Computed values

r2SCAN meta-GGA predicts that SrLa23Al72 (P-6m2) has a unit cell volume of 2159 Å³ and a number of formula units Z of 1.